HSEsol predicts that TlMg3Zn8Te12 (P1) has a calculated band gap of 0.83 eV.